Simulation summary

## tetragonal Ni4Ti2HfSb4 (I-42m, #121), electron transport
r2SCAN + SOC results
remark: The undoped crystal's own electrons and holes change the coefficient by 10 μV/K or more up to 10¹⁸ per cm³ at 600 K and up to 10¹⁹ at 900 K, and the second set's often at heavier doping and lower temperature too. Those values hang on the gap, and on giving electrons and holes the same relaxation time. HSE06 gives these bands a gap of 0.88 eV
maximum power factor divided by relaxation time at 300 K: 12 ×10¹⁰ W/(m K² s)
maximum power factor divided by relaxation time at 600 K: 34 ×10¹⁰ W/(m K² s)
maximum power factor divided by relaxation time at 900 K: 56 ×10¹⁰ W/(m K² s)

## trigonal yttrium oxide sulfide, positive charge carriers (holes)
HSE06 + SOC results
maximum power factor divided by relaxation time at 300 K: 13 ×10¹⁰ W/(m K² s)
maximum power factor divided by relaxation time at 600 K: 30 ×10¹⁰ W/(m K² s)
maximum power factor divided by relaxation time at 900 K: 45 ×10¹⁰ W/(m K² s)